Ti28Te5.3O66.7 glass
functional: r2SCAN+rVV10
remark: a learned potential made the glass
volumetric mass density: 4.190 g/cm³
E-modulus: 101.279 GPa
⟨CN_cation⟩: 5.345
average nearest-neighbor bond length: 1.938 Å
formation energy per atom: -2.933 eV/atom

bismuth selenide Bi2Se3 in R-3c, no. 167
functional: r2SCAN
ρ_calc: 6.906 g/cm³
average nearest-neighbor distance: 2.928 Å
a-axis length: 7.440 Å
cell length c: 19.71 Å
average distance from the Se site to its 4 nearest neighbors: 2.943 Å
measured: Bi2Se3 (R-3m): density = 7.27 g/cm³ (solid at its melting point)